| Compound | Symmetry | Method | Result |
|---|---|---|---|
| Tl2NiRh3F12 (thallium nickel rhodium fluoride) | R-3m | r²SCAN+U | electrons per atom (filled shells, Rh 4d) 7.2; band centre from the Fermi level (filled shells, Rh 4d) -2.95 eV; electrons per atom (filled shells, F 2p) 5.6; band centre from the Fermi level (filled shells, F 2p) -6.22 eV |
| EuBi2O4Br | P4/mmm | r2SCAN | electrons per atom (filled shells, Eu 5d) 1.1; band centre from the valence band top (filled shells, Eu 5d) -3.14 eV; electrons per atom (filled shells, Eu 4f) 6.2; band centre from the valence band top (filled shells, Eu 4f) -0.87 eV; electrons per atom (filled shells, Bi 6s) 1.7; band centre from the valence band top (filled shells, Bi 6s) -8.49 eV |
| Li2CmMo4PoO16 | P-4 | r2SCAN | electrons per atom (filled shells, Cm 6d) 1.1; band centre from the valence band top (filled shells, Cm 6d) -5.96 eV; electrons per atom (filled shells, Cm 5f) 7.1; band centre from the valence band top (filled shells, Cm 5f) -2.93 eV; electrons per atom (filled shells, Mo 4d) 3.4; band centre from the valence band top (filled shells, Mo 4d) -6.61 eV |
| RbAgMnTe2 (rubidium silver manganese telluride) | Cmme | r²SCAN+rVV10 | electrons per atom (filled shells, Te 5s) 1.8; band centre from the valence band top (filled shells, Te 5s) -10.55 eV; electrons per atom (filled shells, Te 5p) 5.0; band centre from the valence band top (filled shells, Te 5p) -1.95 eV |